With PET-OMat-S (machine-learned potential), we obtain for Ruddlesden-Popper Ba2SnO4 in No. 139 a mean lattice thermal conductivity at 300 K of 3.940 W/(m K), a lattice thermal conductivity across the c axis at 300 K of 4.565 W/(m K), a lattice thermal conductivity along the c axis at 300 K of 2.690 W/(m K) and a mean lattice thermal conductivity at 300 K with a single isotope of each element of 3.954 W/(m K).
Calculations on Ni2InSb in No. 51 with r2SCAN yield a density of 8.62 g/cm³, a cohesive energy of 3.77 eV/atom and a states at Fermi level of 0.39 per eV per atom.